First-principles data

crystal	space group	system	method	remark	result
Al₄SeS₃Cl₄	P3m1, trigonal	-	rVV10	-	volume per atom 24.2 Å³ per atom
Be₉(SeO₅)(SeO₄)₈(011) surface	P1, triclinic	-	r2SCAN	-	specific surface energy 0.47 J/m^2
Gd₃WO₆(BO₃)	P6₃, hexagonal	at a temperature of 300 K	r2SCAN	-	cubic-to-harmonic force ratio in percent at classical thermal displacements 14; 100 × τ_4ph⁻¹/τ_total⁻¹ for heat-carrying modes 5; percent of lattice heat conduction due to interband phonon tunneling 16
Cu₂CdGeSe₂S₂(010) surface	Fmm2, orthorhombic	top layer half a layer of Cu, then Se	r2SCAN	-	surface relaxation Δz of the outer Cu atoms (relative to the slab center, outward positive) -0.76 Å
Nb₁₂IrGa₃	Pmmm, orthorhombic	-	r2SCAN	-	maximum ρλ over the transport axes 17.1 ×10⁻¹⁶ Ω m²
Ti₂V₂Si₂C	Cm, monoclinic	12 GPa	r2SCAN	-	maximum distance from Si to its first-shell neighbors 3.024 Å; volume change -6.656 %
La₂Pd₂Pt₄P	I4/mmm, tetragonal	-	r2SCAN	-	σ_abs/V for a small spherical nanoparticle in water at λ = 400–700 nm 16 μm²/μm³; σ_abs/V for a small spherical nanoparticle in water at λ = 700–1350 nm 5.8 μm²/μm³
SrSmCuS₃(100) surface	Pnma, orthorhombic	top layer S, then Sm and S, from the bulk band edges	HSE06	4f levels left out	surface electron affinity (EA) 3.70 eV